Computed values

LiSnMoF6 (space group P-31c) was studied in r2SCAN+U, where its formation energy equals -2.71 eV per atom. La6P5S (space group C2/m) was studied in r2SCAN+rVV10, where its permittivity at 633 nm (ε1) equals 8.6 and its permittivity at 633 nm (ε2) equals 6.7. Within r2SCAN meta-GGA, the copper aluminum selenide CuAl5Se8 (space group F-43m) is found to have an electron density of states mass of 0.17 m_e, an effective density of conduction states at 300 K of 1.8e+18 per cm³, a distance to the next conduction band of 0.13 eV, a hole mass of 1.1 m_e, a hole density of states mass of 6.5 m_e and an effective density of valence states at 300 K of 4.2e+20 per cm³. Within HSE06 hybrid DFT, SiS2 (silicon disulfide) (space group I-42d) (6 GPa) is found to have a calculated smallest direct gap of 3.423 eV and a hole mass (harmonic mean over directions) of 0.948 m_e. Within r2SCAN with spin–orbit coupling, holes in CuBO2 (space group I-42d) (remark: The undoped crystal's own electrons and holes change the coefficient by 10 μV/K or more up to 10¹⁹ per cm³ at 900 K, and the second set's often at heavier doping and lower temperature too. Those values, of which some even have their sign reversed, hang on the gap, and on giving electrons and holes the same relaxation time. r2SCAN usually makes a gap too narrow. HSE06 gives these bands a gap of 2.85 eV; The holes are so heavy that they may hop rather than move in bands, which the calculation assumes) is found to have a Seebeck coefficient at 900 K (doping 1e+18 per cm³) of -517 μV/K, a Seebeck coefficient at 900 K (doping 1e+19 per cm³) of 496 μV/K, a Seebeck coefficient at 900 K (doping 1e+20 per cm³) of 528 μV/K and a Seebeck coefficient at 900 K (doping 1e+21 per cm³) of 332 μV/K. the rubidium potassium tin iodide RbK3Sn2I12 (space group P1) was studied in MACE-MPA-0 (machine-learned potential), where its transverse speed of sound in a polycrystal equals 0.769 km/s and its elastic Debye temperature equals 72.52 K. the hafnium titanium nickel silicide HfTiNi2Si8 (space group P2/m) was studied in r2SCAN meta-GGA, where its formation energy equals -0.34 eV per atom. Within r2SCAN meta-GGA, Co7Ni (space group I4/mmm) is found to have a density of 8.954 g/cm³, a mean distance to the nearest neighbour of 2.409 Å, a lattice constant a of 3.970 Å, a lattice constant c of 11.09 Å and a mean distance from the Ni site to its 14 nearest neighbours of 2.585 Å. Within r2SCAN+rVV10, Au(001) on KBr(001) (rock salt structure) (remark: this method failed a lab check: a work of adhesion's change between two substrates) is found to have a work of separation of 0.45 J/m², a work of adhesion (at most twice the metal's surface energy) of 0.45 J/m² and a contact angle of 133 degrees. Within r2SCAN+rVV10 with HSE06 band edges, a substitutional Mg impurity at the In site in copper indium aluminum telluride Cu2InAlTe4 (space group I-42m) (defect formation energy minimized over growth conditions) is found to have a formation energy with Fermi level at valence band top (charge 0) of 0.57 eV and a formation energy with Fermi level at valence band top (charge -1) of 0.62 eV. KRbGeSe2S (space group C2/m) was studied in r2SCAN+rVV10, where its volume equals 30.8 Å³ per atom. Within r2SCAN+rVV10, Pa-3 MgTe2(100) on Fm-3m RbBr(100) is found to have a work of separation of 0.224 J/m², a shortest distance across of 3.64 Å and an interface dipole of 0.542 eV. Within HSE06 hybrid DFT, AgTi5 intermetallic (space group P-6m2) (remark: doubtful: it includes the strain energy of another functional's geometry) is found to have a formation energy of 0.07 eV per atom. A neutral Ti antisite on the Mg site in magnesium titanium indium sulfide Mg2TiIn3S8 (space group R-3m) (28-site supercell) was studied in HSEsol, where its calculated gap between filled and empty levels equals 0.404 eV, its net spin moment of the cell equals 4 μB and its largest spin moment on one atom equals 1.408 μB. Within r2SCAN+rVV10, C11H14Cl2O (space group P21) is found to have an elastic constant (C44) of 6.5 GPa, an elastic constant (C55) of 5.1 GPa, an elastic constant (C66) of 7.5 GPa, an elastic constant (C15) of 0.7 GPa, an elastic constant (C25) of -0.4 GPa and an elastic constant (C35) of 4.4 GPa. Within HSE06 hybrid DFT, the lithium samarium tin sulfide LiSm3SnS7 (space group P63) is found to have a density of 5.06 g/cm³ and an energy above competing phases of -3 meV/atom. Within r2SCAN+rVV10 with HSE06 band edges, the ZrRu (100) (Pm-3m)/MgO (100) (Fm-3m) interface (remark: this method failed a lab check: a barrier's change between two metals on one substrate) is found to have an electron barrier of 3.12 eV and a hole barrier of 3.58 eV. Within r2SCAN with HSE06 band edges, a Be antisite on the Si site in BeSiAsP (space group I212121) (remark: further charges may be stable) is found to have a unpaired electrons (charge -1) of 1 and a unpaired electrons (charge -2) of 0.00. a-Ti23.6La11.6O64.7 was studied in r2SCAN with HSE06's shift (remark: a learned potential made the glass), where its calculated Tauc gap equals 4.293 eV and its refractive index at 633 nm equals 2.261. Within r2SCAN+rVV10 with HSE06 band edges, the LaPd3 (111) (Pm-3m)/Mg4Nb2O9 (0001) (P-3c1) interface (remark: this method failed a lab check: a barrier's change between two metals on one substrate) is found to have an electron barrier of 0.90 eV and a hole barrier of 4.34 eV. Within r2SCAN+rVV10, C16H10I2O2 (space group C2/c) is found to have a formation energy of -0.01 eV per atom. Within r2SCAN+rVV10, the cadmium manganese telluride Cd4MnTe5 (space group I-4) is found to have an energy above hull of 7 meV/atom, a cohesive energy of 2.65 eV/atom, a density of 5.60 g/cm³ and a formation energy with spin-orbit coupling of -0.511 eV/atom. Within r2SCAN meta-GGA, Ni4Rh5 intermetallic (space group I4/mmm) is found to have a states at the Fermi level per eV per atom of its element (Ni 3d) of 0.90 and a states at the Fermi level per eV per atom of its element (Rh 4d) of 0.96. Within r2SCAN+U, RaCrF4 (space group I4/mcm) is found to have an electron density of states mass of 0.63 m_e, an effective density of conduction states at 300 K of 1.3e+19 per cm³, a distance to the next conduction band of its spin of 0.48 eV, a hole mass of 37 m_e, a hole density of states mass of 26 m_e and an effective density of valence states at 300 K of 3.3e+21 per cm³. Se on In's site in In2TeSe4 (space group I4/m) (in the growth that favours it most) was studied in r2SCAN+rVV10 with HSE06 band edges (remark: further charges may be stable), where its formation energy with Fermi level in mid gap equals 1.26 eV. Within r2SCAN meta-GGA, ScCoRhSn intermetallic (space group F-43m) is found to have a shear modulus of 73.9 GPa, a Young's modulus of 190 GPa, a Poisson ratio of 0.29, a density of 8.50 g/cm³, a hydrostatic bulk modulus of 148 GPa and a universal anisotropy index of 0.33. Rb4OBrI (space group I4mm) was studied in DD-RSH-CAM, where its calculated band gap equals 3.94 eV. Gd5As2O10I (space group C2/m) was studied in HSE06 hybrid DFT, where its calculated least direct gap equals 4.07 eV and its calculated band gap with spin-orbit coupling equals 4.03 eV. the calcium lanthanum telluride CaLa2Te4 (space group I-42d) was studied in r2SCAN+rVV10, where its field gradient Vzz (Ca) equals 1.65 ×10²¹ V/m², its field gradient's asymmetry (Ca) equals 0.00, its quadrupole coupling size (Ca) equals 1.62 MHz, its highest NQR line (Ca) equals 0.348 MHz, its field gradient Vzz (La) equals 5.36 ×10²¹ V/m² and its field gradient's asymmetry (La) equals 0.14. Within r2SCAN meta-GGA, SrIn5Ga2 intermetallic (space group Immm) is found to have a shear modulus of 10.2 GPa, a Young's modulus of 28.2 GPa, a Poisson ratio of 0.39, a density of 6.35 g/cm³, a hydrostatic bulk modulus of 41.7 GPa and a universal anisotropy index of 1.3. Within r2SCAN meta-GGA, Ni4GaB (space group Immm) is found to have a formation energy of -0.27 eV per atom. Within r2SCAN meta-GGA, the platinum chromium tin oxide PtCrSnO6 (space group P42nm) (600 K) is found to have a lattice thermal conductivity (a) of 10 W/(m K), a lattice thermal conductivity (b) of 10 W/(m K) and a lattice thermal conductivity (c) of 11 W/(m K).